{"compound": "SrTb2S4", "space_group": "Pnma", "method": "DFT (r2SCAN)", "average volume per atom [Å3/atom]": 24.8}
{"compound": "monoclinic CrPr2O6", "space_group": "C2/c", "method": "hybrid DFT (HSE06)", "remark": "4f levels left out", "calculated smallest valence-to-conduction band separation at the same k-point [eV]": 3.10}
{"compound": "orthorhombic Yb2CaLi4As2P2", "space_group": "Immm", "method": "DFT (r2SCAN)", "principal EFG component Vzz at the Li site [×10²¹ V/m²]": 0.03, "principal EFG component Vzz at the Ca site [×10²¹ V/m²]": -1.93, "quadrupole asymmetry parameter for calcium": 0.71, "abs(CQ) for Ca [MHz]": 1.90, "highest-frequency Ca NQR line [MHz]": 0.386, "principal EFG component Vzz at the As site [×10²¹ V/m²]": 5.14}
{"compound": "stannite CdAg2GeSe4", "method": "DFT (r2SCAN)", "formation energy from the elements [eV atom⁻¹]": -0.37}
{"compound": "CaGeO3 perovskite", "space_group": "Pnma", "system": "(010) surface, ending in CaO over O, from the bulk band edges", "method": "hybrid DFT (HSE06)", "surface EA [eV]": 1.25}
{"compound": "monoclinic Tm2ErK3Se6", "space_group": "C2/m", "method": "r2SCAN+rVV10", "remark": "4f levels left out", "energy above the convex hull [meV atom⁻¹]": 0.0, "density [g/cm3]": 5.48}
{"compound": "Sr15AcBiCr15O64", "space_group": "P-4", "method": "DFT (r2SCAN)", "average volume per atom [Å3/atom]": 14.0}
{"compound": "Pnma NiSi(001) on Pm-3m Ni3Si(110)", "method": "r2SCAN+rVV10", "work of separation W_sep [J/m²]": 5.41, "shortest interfacial contact distance [Å]": 2.27, "V_CPD [eV]": 0.517}
{"compound": "triclinic AlNaSi3O8", "space_group": "P-1", "system": "electrons in the conduction band", "method": "HSE06 with spin–orbit coupling", "(PF/τ)_max (300 K) [×10¹⁰ W/(m K² s)]": 2.9, "(PF/τ)_max (600 K) [×10¹⁰ W/(m K² s)]": 8.2, "(PF/τ)_max (900 K) [×10¹⁰ W/(m K² s)]": 15}
{"compound": "monoclinic C10H10LiNO3", "space_group": "C2", "method": "r2SCAN+rVV10", "shear modulus G [GPa]": 5.9, "elastic modulus [GPa]": 15.6, "negative ratio of transverse to axial strain": 0.33, "density [g/cm3]": 1.46, "bulk modulus [GPa]": 14.5, "universal elastic anisotropy (AU)": 2.6}
{"compound": "LTO NiLa2O4", "method": "PBEsol+U", "remark": "without LO-TO splitting", "ω_max(Γ) [cm-1]": 687}
{"compound": "monoclinic Pd8Fe2As", "space_group": "C2/m", "method": "DFT (r2SCAN)", "N(EF) [per eV per atom]": 0.53}
{"compound": "LiCo8O16", "space_group": "P1", "method": "r2SCAN+U", "magnetization [T]": 0.045}
{"compound": "amorphous Sb40Se60", "method": "r2SCAN+rVV10", "remark": "a learned potential made the glass; this method failed its lab check; its conductivities tend to be low", "κAF at 100 K [W m-1 K-1]": 0.160, "κAF at 150 K [W m-1 K-1]": 0.172, "κAF at 200 K [W m-1 K-1]": 0.177, "κAF at 250 K [W m-1 K-1]": 0.179, "κAF at 400 K [W m-1 K-1]": 0.182, "κAF at 500 K [W m-1 K-1]": 0.183}
{"compound": "V2Pt3", "space_group": "I4/mmm", "method": "DFT (r2SCAN)", "lowest Γ-point phonon frequency excluding acoustic modes (imaginary reported as negative) [cm-1]": 67.65}
{"compound": "tetragonal Au3SrSi", "space_group": "P4/nmm", "method": "DFT (r2SCAN)", "occupation n_5d per Au atom": 9.7, "centroid of the occupied Au 5d PDOS (EF = 0) [eV]": -4.99, "occupation n_3p per Si atom": 3.4, "centroid of the occupied Si 3p PDOS (EF = 0) [eV]": -3.90}
{"compound": "tetragonal BaGdCuO5B", "space_group": "P4bm", "method": "DFT (r2SCAN)", "density [g/cm3]": 6.70, "E_hull (compound itself excluded from the hull) [meV atom⁻¹]": -3, "cohesive energy per atom [eV atom⁻¹]": 6.09}
{"compound": "aluminum nitride", "system": "-0.5% uniaxial strain along [0001]", "method": "PBEsol+D3(BJ)", "calculated smallest direct gap [eV]": 4.194, "observed": "unstrained AlN (P63mc): band gap = 6.23 eV (300 K)"}
{"compound": "monoclinic RuCo2Sc8", "space_group": "C2/m", "method": "DFT (r2SCAN)", "average Sc Bader charge [e]": 1.17, "average Co Bader charge [e]": -2.98, "average Ru Bader charge [e]": -3.42}
{"compound": "monoclinic NpAgBr5", "space_group": "C2/c", "system": "237Np Mössbauer spectroscopy", "method": "DFT (r2SCAN)", "Np isomer shift δ (vs. NpAl2) [mm/s]": 1}
{"compound": "tetragonal Ga8IrZr2", "space_group": "P4/mmm", "method": "DFT (r2SCAN)", "Zr 4d PDOS at EF (states/eV/Zr atom)": 0.55, "Ir 5d PDOS at EF (states/eV/Ir atom)": 0.29, "Ga 4s PDOS at EF (states/eV/Ga atom)": 0.074, "Ga 4p PDOS at EF (states/eV/Ga atom)": 0.21}
{"compound": "tetragonal Bi2IrSc4", "space_group": "I4/mcm", "method": "DFT (r2SCAN)", "average volume per atom [Å3/atom]": 24.5}
{"compound": "monoclinic AlY5Si6O21", "space_group": "C2", "method": "PBE0", "high-frequency relative permittivity": 2.96, "lowest Γ-point optical vibrational wavenumber [cm-1]": 73, "frequency of the highest optical mode at the Γ point (LO–TO splitting included) [cm-1]": 1136}
{"compound": "L12 Co3V", "system": "Pb_V, 1 in 8", "method": "DFT (PBEsol)", "substitutional energy [eV]": 3.09}
{"compound": "trigonal Fr3H2Cl", "space_group": "P-3m1", "method": "r2SCAN+rVV10", "average volume per atom [Å3/atom]": 36.5}
{"compound": "hexagonal Zn2AuRhBa4", "space_group": "P-6m2", "method": "DFT (r2SCAN)", "median phonon energy weighted by contribution to the resistivity at 77 K [meV]": 7.1}
{"compound": "monoclinic CrNiSe4", "space_group": "C2/m", "method": "r2SCAN+rVV10", "44 component of the elastic stiffness tensor in Voigt notation [GPa]": 16.8, "55 component of the elastic stiffness tensor in Voigt notation [GPa]": 11.9, "66 component of the elastic stiffness tensor in Voigt notation [GPa]": 24.7, "15 component of the elastic stiffness tensor in Voigt notation [GPa]": -5.5, "25 component of the elastic stiffness tensor in Voigt notation [GPa]": -8.5, "35 component of the elastic stiffness tensor in Voigt notation [GPa]": -17.9}
{"compound": "orthorhombic ZnCaSrP2", "space_group": "Cmc21", "method": "hybrid DFT (HSE06)", "net magnetization [Bohr magnetons per atom]": 0.00}
{"compound": "orthorhombic silicon dioxide", "space_group": "Ibam", "method": "DFT (r2SCAN)", "energy offset between the first and second valence bands [eV]": 0.00}
{"compound": "TiTaCo2", "space_group": "P4/mmm", "method": "DFT (r2SCAN)", "average Ti Bader charge [e]": 1.33, "average Ta Bader charge [e]": 0.81, "average Co Bader charge [e]": -1.07}
{"compound": "TbCuB5O10", "space_group": "Ibam", "method": "DFT (r2SCAN)", "vibrational free energy at 50 K [meV atom⁻¹]": 112, "vibrational free energy at 100 K [meV atom⁻¹]": 111, "vibrational free energy at 200 K [meV atom⁻¹]": 105, "vibrational free energy at 298 K [meV atom⁻¹]": 94, "vibrational free energy at 600 K [meV atom⁻¹]": 32, "vibrational free energy at 1000 K [meV atom⁻¹]": -99}
{"compound": "Cu2Si", "space_group": "P-62m", "method": "DFT (PBEsol)", "remark": "without LO-TO splitting", "ω_max(Γ) [cm-1]": 337}